DFT results

When R-3m Bi(0001) on F-43m ZnS(100) is calculated with r²SCAN+rVV10, the smallest cross-interface atomic separation is 2.82 angstrom and the interface dipole potential step ΔV is -0.69 eV.

We ran DFT (PBEsol) on orthorhombic CsScCdS3 (space group #63) (remark: doubtful) and found that its average electron effective mass is 1.50 m_0.

We ran DFT (PBEsol) on trigonal NaInMoF6 (space group #149) and found that its transverse elastic wave velocity in the polycrystal is 1.452 km/s and its Debye temperature from elastic constants is 187.2 K.

When hexagonal W3Te2Se4 (space group #187) is calculated with DFT (r2SCAN), the powder d_eff is 12.3 pm/V, the max. d_SHG (all polarizations parallel) is 17.8 pm/V and the Miller's delta is 0.008 pm/V.

When a vacant silver site (Va_Ag) in tetragonal La2Ag2O2TeSe (space group #99) (in the growth that favours it most) is calculated with r²SCAN with HSE06 band edges (remark: further charges may be stable), the E_form (E_F at midgap) is -0.32 eV.

When monoclinic MgZn2AsClI2 (space group #6) is calculated with hybrid DFT (HSE06), the lowest zone-center optical phonon frequency (negative if imaginary) is 31.71 1/cm.

When cubic BaBi3 (space group #221) is calculated with HSE12s, the theoretical bandgap is 0.00 eV.

We ran DFT (r2SCAN) on Zr(HPO4)F2 (space group P2) and found that its total magnetic moment per atom is 0.00 μ_B/atom.

We ran DFT (r2SCAN) on olivine-type Mg2GeSe4 (at 300 K) and found that its median mean free path (MFP) of heat-conducting phonons is 38 nm, its median group velocity of heat-carrying phonons is 2.2 km/s and its median relaxation time of heat-carrying phonons is 15 ps.

When antiperovskite Er3InC is calculated with DFT (r2SCAN) (remark: 4f moments left out), the total magnetic moment per atom is 0.00 μ_B/atom.

When orthorhombic HgZnSn2Sb4 (space group #39) is calculated with DFT (r2SCAN), the mean atomic volume is 33.4 Å³ per atom.

When rhombohedral Ga4Al3P3Sb4 (space group #160) (+6.75% shear strain between [0001] and [1-100]) is calculated with DFT (PBEsol), the strain energy E_s is 11.49 meV atom⁻¹ and the shear stress component is 2.218 GPa.

We ran DFT (r2SCAN) on VCrMn2 (space group Fm-3m) and found that its reflectivity at 450 nm is 49 %, its reflectivity at 550 nm is 51 %, its reflectivity at 633 nm is 51 % and its reflectivity at 650 nm is 51 %.

We ran r²SCAN+rVV10 with HSE06 band edges on an arsenic interstitial (As_i) in monoclinic InAl2As3 (space group #9) (in the growth that favours it most) (remark: further charges may be stable) and found that its defect formation energy at the valence band maximum (q = +3) is 2.45 eV, its defect formation energy at the valence band maximum (q = +2) is 2.65 eV, its defect formation energy at the valence band maximum (q = +1) is 2.87 eV, its defect formation energy at the valence band maximum (q = 0) is 3.44 eV, its defect formation energy at the valence band maximum (q = -1) is 4.30 eV and its defect formation energy at the valence band maximum (q = -2) is 6.94 eV.

We ran r²SCAN+D3(BJ)-ATM on ilmenite-type ZnTiO3 (space group R-3) (remark: without LO-TO splitting) and found that its highest optical phonon frequency at Γ is 710 1/cm.

When orthorhombic CsLiLa2O4 (space group #63) is calculated with DFT (r2SCAN), the average Bader volume per Cs atom is 32.6 Å^3, the average Bader volume per Li atom is 3.1 Å^3, the average Bader volume per La atom is 19.7 Å^3 and the average Bader volume per O atom is 16.8 Å^3.